Ba3ZrTiRuO9 (Amm2) was studied in r2SCAN, where its net magnetization equals 0.13 μB/atom.

Within r²SCAN+rVV10, trigonal CaAgBiTe3 (P3m1) is found to have a net magnetization of 0.00 μB/atom.

monoclinic Fe2ICl6 (C2/c) was studied in r²SCAN+U+rVV10, where its net magnetization equals 0.00 μB/atom.

Within r²SCAN+U, triclinic Ni3Mn2Sb(PO4)6 (P1) is found to have a net magnetization of 0.36 μB/atom.

Within r²SCAN+rVV10, alpha-CuAlCl4 is found to have a net magnetization of 0.00 μB/atom.

Within r²SCAN+U, rhombohedral SrNi(CO3)2 (R-3) is found to have a net magnetization of 0.00 μB/atom.

Within r2SCAN, orthorhombic CrCoIr2 (Pmmn) is found to have a net magnetization of 0.17 μB/atom.

orthorhombic MnIr3 (Pmmm) was studied in r2SCAN, where its net magnetization equals 0.00 μB/atom.

Li2IrGe (F-43m) was studied in PBEsol, where its net magnetization equals 0.00 μB/atom.

Th7Fe3 (P63mc) was studied in r2SCAN, where its net magnetization equals 0.00 μB/atom.

monoclinic Sr3Ac2Sn4 (P2_1/c) was studied in r²SCAN+rVV10, where its net magnetization equals 0.00 μB/atom.

Within r2SCAN, monoclinic Bi2(SeO3)2(SeO4) (C2/c) is found to have a net magnetization of 0.00 μB/atom.

monoclinic IrNiAg3Ru2 (Cm) was studied in r2SCAN, where its net magnetization equals 0.50 μB/atom.

Within r2SCAN, perovskite BaZrS3 (Pnma) is found to have a net magnetization of 0.00 μB/atom.

Within r²SCAN+U+rVV10, monoclinic Tl2CoBr2F2 (C2/m) is found to have a net magnetization of 0.00 μB/atom.

Within r²SCAN+rVV10, triclinic AmCl5 (P-1) is found to have a net magnetization of 1.00 μB/atom.

Within r²SCAN+D3(BJ), rhombohedral VWS3Se (R3m) (in the NbWS3Se lattice) is found to have a net magnetization of 0.16 μB/atom.

NaRuF6 (R-3) (+1% biaxial strain in the (0001) plane) was studied in r2SCAN, where its net magnetization equals 0.38 μB/atom.

monoclinic UGeI6 (C2/m) was studied in r²SCAN+rVV10, where its net magnetization equals 0.00 μB/atom.

monoclinic Ag2MgHfO4 (C2/m) was studied in r2SCAN, where its net magnetization equals 0.00 μB/atom.

Within r²SCAN+rVV10, monoclinic Cu2NiWS5 (P2_1/m) is found to have a net magnetization of 0.00 μB/atom.

orthorhombic FePtCu (Imm2) (parallel spin configuration) was studied in LDA, where its net magnetization equals 1.02 μB/atom.

hexagonal ThMg26B54 (P6/mmm) was studied in r2SCAN, where its net magnetization equals 0.00 μB/atom.

Within HISS, rhombohedral NiPtF6 (R-3) is found to have a net magnetization of 0.25 μB/atom. In experiments on it, the saturation moment per atom is 0.136 μB (LiSbF6 type, 4.2 K, magnetization vs 1/H).